In3AsSb2 (space group Imm2) by PBE+D3 -> cell volume 402.8 Å³, number of formula units Z 2
KAuC2 (space group P42/mmc) by DFT (r2SCAN) -> unit cell volume 197.2 Å³, number of formula units Z 2
trigonal Sc2N (space group No. 164) by WC -> unit cell volume 47.31 Å³, number of atoms in the cell 3, volume per atom 15.77 Å³
orthorhombic Sn2Hf (space group No. 70) by DFT (r2SCAN) -> unit cell volume (24 atoms) 536.4 Å³, volume per atom 22.35 Å³
KBH4 (space group P42/nmc) by DFT (r2SCAN) -> volume of the unit cell 143.4 Å³, number of formula units Z 2
trigonal ZrSi4C5 (space group No. 156) by GFN1-xTB (tight binding) -> cell volume V 123.7 Å³, number of formula units Z 1
ScPt (space group Cmcm) by rev-vdW-DF2 -> conventional cell volume (Z = 4) 148.1 Å³
Sb2Se3 (space group P-3m1) by r²SCANh -> cell volume V 142.8 Å³, number of formula units Z 1, volume per atom 28.55 Å³
KLi3Pa2Se6 (space group C2/m) by r²SCAN+rVV10 -> unit-cell volume 619.4 Å³, number of formula units Z 2
hexagonal TaGe (space group No. 194) by PET-MAD-S 1.6 (machine-learned potential) -> conventional cell volume 86.37 Å³, number of atoms in the cell 4
trigonal Mo5PbGe6 (space group No. 156) by MACE-MPA-0 (machine-learned potential) -> unit-cell volume (Z = 1) 232.2 Å³
rhombohedral GeSi3 (space group No. 160) by DFT (LDA) -> unit cell volume (hexagonal axes) 242.5 Å³, number of formula units Z 3